1. AgMgPS<sub>4</sub> (Pna2<sub>1</sub>): r²SCAN unit-cell volume 614.9 Å³, number of atoms in the cell 28
2. BeHgGe2N4 (C222): GGA-PBEsol unit-cell volume 252.4 Å³, number of formula units Z 2, volume per atom 15.77 Å³
3. BaCaZrTiO<sub>6</sub> (F-43m): r²SCAN unit-cell volume 529.2 Å³, number of atoms in the cell 40
4. InAlTeS2 (Cm): MACE-MPA-0+D3(BJ) (machine-learned potential) unit-cell volume 499.2 Å³, number of atoms in the cell 20, volume per atom 24.96 Å³
5. WRe<sub>2</sub>B<sub>3</sub> (P-62m): r²SCAN unit-cell volume 65.04 Å³, number of atoms in the cell 6
6. TaGe2 (P4/nmm): GGA-PBEsol unit-cell volume 99.90 Å³, number of atoms in the cell 6
7. Ir<sub>6</sub>Pt<sub>2</sub>B<sub>8</sub>IBr<sub>2</sub> (P-1): r²SCAN unit-cell volume 736.8 Å³, number of formula units Z 2
8. SrHf<sub>2</sub>W<sub>2</sub>S<sub>6</sub> (P4/mmm): PET-OMAD-S (machine-learned potential) unit-cell volume 211.6 Å³, number of atoms in the cell 11
9. HfZrS<sub>4</sub> (P-4m2): GGA-PBE unit-cell volume 123.8 Å³, number of atoms in the cell 6
10. Cu2Ge2O5 (Cmmm): r²SCAN unit-cell volume (36 atoms) 426.2 Å³
11. LiTi<sub>2</sub>N<sub>3</sub> (Cmcm): r²SCAN unit-cell volume 266.9 Å³, number of formula units Z 4
12. PaCu4Ag (F-43m): r²SCAN unit-cell volume 357.8 Å³, number of atoms in the cell 24, volume per atom 14.91 Å³
13. Pb<sub>4</sub>TeBr<sub>6</sub> (Cm): r²SCAN+rVV10 unit-cell volume 685.7 Å³, number of formula units Z 2
14. TiSn3S4Se4 (C2/m): PET-OMAD-S (machine-learned potential) unit-cell volume (Z = 2) 568.4 Å³
15. Sn<sub>5</sub>SbTe<sub>4</sub> (I4/mmm): r²SCAN+rVV10 unit-cell volume 618.0 Å³, number of atoms in the cell 20
16. Zn2Cd3SSe4 (Imm2): r²SCAN unit-cell volume 512.1 Å³, number of atoms in the cell 20